Calculated properties

r2SCAN run on NiCuTe (F-43m), -1% biaxial strain in the (001) plane finished: wavenumber of the lowest-lying optical phonon at the Brillouin zone centre (negative if imaginary) = 112.5 cm-1
r2SCAN run on Cu4Ti3 (I4/mmm), +2% (001) biaxial strain, out-of-plane dimension fixed finished: wavenumber of the lowest-lying optical phonon at the Brillouin zone centre (negative if imaginary) = 110.8 cm-1
HSE06 run on FH4K5 (C2/m) finished: wavenumber of the lowest-lying optical phonon at the Brillouin zone centre (negative if imaginary) = 77.31 cm-1
PBEsol run on Ag2SrTe2 (I4/mmm) finished: wavenumber of the lowest-lying optical phonon at the Brillouin zone centre (negative if imaginary) = 60.48 cm-1
vdW-DF2 run on AsIn4P2Sb (P3m1) finished: wavenumber of the lowest-lying optical phonon at the Brillouin zone centre (negative if imaginary) = 29.94 cm-1
HSE06 run on CdHg2MgTe4 (I-4) finished: wavenumber of the lowest-lying optical phonon at the Brillouin zone centre (negative if imaginary) = 28.01 cm-1
PBEsol run on BiTh (R-3m), uniaxially strained by +2% along [0001], zero transverse strain finished: wavenumber of the lowest-lying optical phonon at the Brillouin zone centre (negative if imaginary) = 43.74 cm-1
PET-MAD-S 1.6 (machine-learned potential) run on In5Sb3Se3 (Pmm2) finished: wavenumber of the lowest-lying optical phonon at the Brillouin zone centre (negative if imaginary) = 26.44 cm-1
PBEsol run on SrCaY2Au4Zn4 (C2/m), +2.4% biaxial strain in the (001) plane finished: wavenumber of the lowest-lying optical phonon at the Brillouin zone centre (negative if imaginary) = 38.54 cm-1
PET-OMat-S (machine-learned potential) run on Co6Sc3TiZr2 (Cmmm), +2.4% (001) biaxial strain, out-of-plane dimension fixed finished: wavenumber of the lowest-lying optical phonon at the Brillouin zone centre (negative if imaginary) = 89.94 cm-1
PBEsol run on YTeCl (P4/nmm) finished: wavenumber of the lowest-lying optical phonon at the Brillouin zone centre (negative if imaginary) = 78.75 cm-1, mean phonon thermal conductivity κ_ph at a temperature of 300 K = 3.884 W/mK, κ_lat ⊥ c at 300 K = 4.399 W/mK, lattice thermal conductivity in the c direction at 300 K = 2.854 W/mK, Tr(κ_L)/3 at 300 K with zero isotopic mass variance = 3.947 W/mK
HSE06 run on AsBaMn (P4/nmm), lattice parameters set to BaMnP values (remark: doubtful) finished: wavenumber of the lowest-lying optical phonon at the Brillouin zone centre (negative if imaginary) = 64.90 cm-1
HSE06 run on C4SiTa2V (P3m1), lattice parameters set to Ta2NbSiC4 values finished: wavenumber of the lowest-lying optical phonon at the Brillouin zone centre (negative if imaginary) = 74.93 cm-1
r2SCAN run on ordered TiTe0.75Se0.25 (C2), lattice parameters set to Hf4Te3Se values finished: wavenumber of the lowest-lying optical phonon at the Brillouin zone centre (negative if imaginary) = 71.85 cm-1
PBEsol run on Hf2Sn (Cmmm), (100)-plane biaxial strain: -1% finished: wavenumber of the lowest-lying optical phonon at the Brillouin zone centre (negative if imaginary) = 84.37 cm-1
r2SCAN run on HfTaIn4 (P4/mmm), +2% biaxial strain in the (001) plane finished: wavenumber of the lowest-lying optical phonon at the Brillouin zone centre (negative if imaginary) = 63.01 cm-1
PET-MAD-S 1.6 (machine-learned potential) run on BaCuLa2 (P4mm) finished: wavenumber of the lowest-lying optical phonon at the Brillouin zone centre (negative if imaginary) = 40.47 cm-1
SevenNet-0 (machine-learned potential) run on Nb3GaC2 (P63/mmc) finished: wavenumber of the lowest-lying optical phonon at the Brillouin zone centre (negative if imaginary) = 40.85 cm-1
PET-OMAD-S+D3(BJ) (machine-learned potential) run on As2Ga7Sb5 (R3m), at 4 GPa finished: wavenumber of the lowest-lying optical phonon at the Brillouin zone centre (negative if imaginary) = 23.22 cm-1
r2SCAN run on IO6ScSn (P312) finished: wavenumber of the lowest-lying optical phonon at the Brillouin zone centre (negative if imaginary) = 47.59 cm-1
PET-OMat-S (machine-learned potential) run on Ga2NSb (Pmc21) finished: wavenumber of the lowest-lying optical phonon at the Brillouin zone centre (negative if imaginary) = 54.36 cm-1
PBEsol run on Cl3Cs2Rb (P-3m1) finished: wavenumber of the lowest-lying optical phonon at the Brillouin zone centre (negative if imaginary) = 42.40 cm-1
SevenNet-0 (machine-learned potential) run on Hf2N3Y (P-3m1), uniaxial [0001] strain of +2% finished: wavenumber of the lowest-lying optical phonon at the Brillouin zone centre (negative if imaginary) = 79.03 cm-1
vdW-DF-cx run on Ag2MgSe4Si (I-42m) finished: wavenumber of the lowest-lying optical phonon at the Brillouin zone centre (negative if imaginary) = 18.53 cm-1